Within r2SCAN, K2SrPbO4 [P2/m] is found to have a mean Bader basin volume (K) of 19.1 Å³, a mean Bader basin volume (Sr) of 16.5 Å³, a mean Bader basin volume (Pb) of 15.6 Å³ and a mean Bader basin volume (O) of 16.1 Å³.